Computed values

| Compound | Symmetry | Case | Theory | Result |
|---|---|---|---|---|
| tetragonal Ni$_{6}$GaSi | P4/mmm, no. 123 | - | DFT-r2SCAN | g(E$_{F}$) 0.63 per eV per atom |
| tetragonal HgCu$_{4}$ | I4/m, no. 87 | +2% [110] uniaxial strain, lateral dimensions fixed | DFT-r2SCAN | near-Fermi-level density of states (DOS, window half-width ≈ 0.2 eV) 0.276 states/eV per atom; elastic strain energy 2.683 meV per atom; uniaxial normal stress (compression negative) 3.131 GPa |
| orthorhombic NbW$_{2}$Mo$_{3}$ | Cmmm, no. 65 | (010) surface, thickness t = 4.7 Å | DFT-r2SCAN | surface formation energy 4.18 J/m^2 |
| rhombohedral Sr$_{3}$FeScO$_{6}$ | R$\bar{3}$c, no. 167 | T = 300 K | r2SCAN+U | third-order force as a percentage of the second-order force for classical thermal displacements 14; 100 × τ$_{4ph}$⁻¹/τ$_{total}$⁻¹ for heat-carrying modes 7; wave-like tunneling share of κ$_{L}$ in percent 12 |